Calculations on Cu2NiCl6 [C2/m] with r2SCAN+U yield an incompressibility of 19 GPa.
Calculations on KFeS2 [C2/c] with DFT-r2SCAN yield an incompressibility of 21 GPa.
Calculations on Ba2CaAg2S4 [C2/m] with r2SCAN+rVV10 yield an incompressibility of 57 GPa.
Calculations on Ba2AuTe2F2 [P-4m2] with r2SCAN+rVV10 yield an incompressibility of 50 GPa.
Calculations on Cs2PdS2 [Immm] with PET-OMAD-S (machine-learned potential) yield an incompressibility of 34 GPa.
With DFT-r2SCAN, we obtain for PrBi2O4I [P4/mmm] an incompressibility of 68 GPa.
With DFT-r2SCAN, we obtain for CoCu15 [P-6m2] an incompressibility of 160 GPa.
With r2SCAN+U, we obtain for ZnMn4F10 [R-3m] an incompressibility of 119 GPa.
With PET-MAD-S 1.6 (machine-learned potential), we obtain for Ti6PdIn [Pm-3] an incompressibility of 116 GPa.
With SOGGA, we obtain for RuPdAs [F-43m] an incompressibility of 211 GPa.
Calculations on BaMn2VO4(AsO4) [Ibca] with r2SCAN+U yield an incompressibility of 88 GPa.
Calculations on CsGd2Ag3Te5 [Cmcm] with DFT-r2SCAN yield an incompressibility of 35 GPa.
Calculations on Ti2NiAl9 [P-1] with DFT-r2SCAN yield an incompressibility of 108 GPa.
Calculations on rubidium titanyl phosphate (RbTiO(PO4)) [Pna21] with vdW-DF3-opt2 yield an incompressibility of 86 GPa.
With DFT-PBEsol, we obtain for HfNbN2 [Fd-3m] an incompressibility of 305 GPa.
Calculations on C25H31O2Rh [P1] with r2SCAN+rVV10 yield an incompressibility of 12 GPa.
Calculations on TlCuThSe3 [Cmcm] with r2SCAN+rVV10 yield an incompressibility of 38 GPa.
With DFT-r2SCAN, we obtain for TbCoGa5 [P4/mmm] an incompressibility of 98 GPa.
With DFT-r2SCAN, we obtain for Mg7Zn2 [P-3m1] an incompressibility of 44 GPa.
With DFT-r2SCAN, we obtain for V5PdPt4 [P4/mmm] an incompressibility of 210 GPa.
Calculations on Si7C [P-43m] with DFT-r2SCAN yield an incompressibility of 113 GPa.
Calculations on PtBiTe [Pmn21] with DFT-HSE06 yield an incompressibility of 96 GPa.
With r2SCAN+rVV10, we obtain for ZnBeTe2 [Cm] an incompressibility of 56 GPa.
Calculations on NbCu [Cmcm] with DFT-r2SCAN yield an incompressibility of 173 GPa.